Task: estimate the PET-MAD-S 1.6 (machine-learned potential) result for CsAuBr6 (R-3).
Answer: unit-cell volume (hexagonal axes) 803.7 Å³ and number of formula units Z 3

Q: What does SevenNet-0 (machine-learned potential) give for HfMoC2 (R3m, No. 160)?
A: The unit-cell volume (hexagonal axes) is 139.3 Å³ and the number of formula units Z is 3.

Task: estimate the r2SCAN+D3(BJ) result for NaCl-type SrO.
Answer: unit-cell volume 136.5 Å³ and number of formula units Z 4

Task: estimate the r2SCAN0 result for Bi2ZnB2O7 (Pba2, No. 32).
Answer: unit-cell volume (Z = 4) 576.5 Å³

Q: What does r2SCAN+rVV10 give for Ga2SnTe (I-42d)?
A: The unit-cell volume (16 atoms) is 471.5 Å³.

Q: What does DFT (r2SCAN) give for Hg3ZnTe4 (R3m)?
A: The unit-cell volume (hexagonal axes) is 809.5 Å³, the number of formula units Z is 3 and the volume per atom is 33.73 Å³.

Q: What does HSEsol give for Cu3PS4 (P-43m, No. 215)?
A: The unit-cell volume is 135.4 Å³ and the number of atoms in the cell is 8.

Q: What does DFT-LDA give for PbCd5Ti7O20 (P1, No. 1)?
A: The unit-cell volume is 359.0 Å³ and the number of atoms in the cell is 33.

Task: estimate the r2SCANh result for Ca8Ge7AsO24 (P-1).
Answer: unit-cell volume (40 atoms) 416.4 Å³

Q: What does PET-MAD-S 1.6+D3(BJ) (machine-learned potential) give for AsPN2Br4 (Cm, No. 8)?
A: The unit-cell volume is 446.8 Å³ and the number of formula units Z is 2.

Task: estimate the DFT (PBE) result for PbSi2CGe2 (Imm2).
Answer: unit-cell volume (Z = 2) 264.7 Å³

Task: estimate the hybrid DFT (HSE06) result for HfZrTa4 (F-43m, No. 216).
Answer: unit-cell volume 481.3 Å³, number of formula units Z 4 and volume per atom 20.06 Å³